Simulation summary

HfNbN₂ [P4/mmm, tetragonal] by DFT (r2SCAN) → unit cell volume (4 atoms) 44.99 Å³
hcp Y [P63/mmc] by PET-MAD-S 1.6 (machine-learned potential) → volume of the conventional unit cell (2 atoms) 67.17 Å³, volume per atom 33.58 Å³
Hf₃VCN₃ [I4mm, tetragonal] by MACE-MPA-0 (machine-learned potential) → conventional cell volume 180.8 Å³, number of formula units Z 2, volume per atom 11.30 Å³
U₃O₈ (triuranium octaoxide) [P6̄2m, hexagonal] by DFT (PBEsol) → unit cell volume (Z = 1) 163.2 Å³
Ag3PO4 [C2/c] by PET-OMat-S (machine-learned potential) → unit cell volume 462.9 Å³, number of atoms in the cell 32
LiRhAl₂ [Fm3̄m, cubic] by PET-OMAD-S (machine-learned potential) → volume of the unit cell 213.5 Å³, number of atoms in the cell 16
NaLiCl₂ [P4/mmm, tetragonal] by DFT (LDA) → cell volume 72.86 Å³, number of formula units Z 1
Cd₄HgO₅ [I4/m, tetragonal] by MACE-MPA-0 (machine-learned potential) → cell volume 278.9 Å³, number of formula units Z 2
Be (beryllium) [P6₃/mmc, hexagonal] by DFT (r2SCAN) → cell volume V 16.01 Å³, number of atoms in the cell 2, volume per atom 8.004 Å³
roemerite (Fe₃(SO₄)₄·14H₂O) by r2SCAN+rVV10 → unit cell volume (Z = 1) 580.4 Å³, volume per atom 8.930 Å³
Ge₃Te [P4/mmm, tetragonal] by DFT (PBEsol) → unit cell volume 89.09 Å³, number of formula units Z 1, volume per atom 22.27 Å³
InAl2GaO6 [R3] by DFT (LDA) → cell volume V (hexagonal axes) 284.1 Å³, number of atoms in the cell 30, volume per atom 9.472 Å³